First-principles data

PET-OMAD-S (machine-learned potential) run on Ge (P43212) finished: unit cell volume (12 atoms) = 242.9 Å³
r²SCAN+rVV10 run on ThCuON (R3m, no. 160) finished: conventional cell volume (hexagonal axes) = 209.2 Å³, number of formula units Z = 3
PBEsol run on CuGaTe2 (copper gallium ditelluride) (Fdd2, no. 43) finished: conventional cell volume = 857.6 Å³, number of atoms in the cell = 32, volume per atom = 26.80 Å³
HSE12s run on Sn3FeRe2 (Cmmm, no. 65) (remark: doubtful) finished: conventional cell volume (12 atoms) = 238.8 Å³
MACE-MPA-0 (machine-learned potential) run on Hg3S2Se (P-4m2) finished: unit cell volume (Z = 2) = 340.6 Å³
r2SCAN run on CuPd5Fe4 (P4/mmm, no. 123) finished: conventional cell volume (10 atoms) = 136.3 Å³, volume per atom = 13.63 Å³
r2SCAN run on Cu6As (P6_3/m, no. 176) finished: volume of the conventional unit cell = 170.5 Å³, number of formula units Z = 2, volume per atom = 12.18 Å³
r2SCAN run on AlAs (aluminium arsenide) (R-3m, no. 166) finished: volume of the unit cell (hexagonal axes) = 109.2 Å³, number of atoms in the cell = 6